{"compound": "TeO2", "space_group": "P3221", "method": "r2SCAN meta-GGA", "cell volume (9 atoms) [Å³]": 142.0}
{"compound": "FeS", "space_group": "P63/mmc", "method": "DFT (PBE)", "volume of the conventional unit cell [Å³]": 49.00, "number of formula units Z": 2, "volume per atom [Å³]": 12.25}
{"compound": "ordered Cd0.25Zn0.75S", "space_group": "Cm", "method": "DFT (PBEsol)", "volume of the unit cell [Å³]": 328.2, "number of atoms in the cell": 16, "volume per atom [Å³]": 20.51}
{"compound": "NpCuBaSe4", "space_group": "P21/m", "method": "r2SCAN+rVV10", "unit cell volume (Z = 2) [Å³]": 353.8, "volume per atom [Å³]": 25.27}
{"compound": "GaInN2", "space_group": "R-3m", "method": "DFT (PBE)", "cell volume (hexagonal axes) [Å³]": 136.7, "number of formula units Z": 3, "volume per atom [Å³]": 11.39}
{"compound": "TiAg2Cs2Te4", "space_group": "C222", "method": "r2SCAN+rVV10", "unit-cell volume (18 atoms) [Å³]": 633.1, "volume per atom [Å³]": 35.17}
{"compound": "AuInAg6", "space_group": "P4/mmm", "method": "PET-OMAD-S (machine-learned potential)", "volume of the conventional unit cell (Z = 1) [Å³]": 137.5, "volume per atom [Å³]": 17.19}
{"compound": "CuAsBrCl6", "space_group": "P1", "method": "r2SCAN+U+rVV10", "volume of the unit cell (9 atoms) [Å³]": 250.3}
{"compound": "In2CdGeO6", "space_group": "R3", "method": "DFT (PBEsol)", "unit cell volume (hexagonal axes) [Å³]": 361.5, "number of atoms in the cell": 30, "volume per atom [Å³]": 12.05}
{"compound": "Cs3SO4Br", "space_group": "P-43m", "method": "DFT (PBEsol)", "unit cell volume (Z = 1) [Å³]": 268.7}
{"compound": "In5AlAs3Bi3", "space_group": "P3m1", "method": "N12", "volume of the conventional unit cell (12 atoms) [Å³]": 386.2}
{"compound": "Co5IrMoW", "space_group": "Amm2", "method": "r2SCAN meta-GGA", "volume of the conventional unit cell (Z = 2) [Å³]": 192.8, "volume per atom [Å³]": 12.05}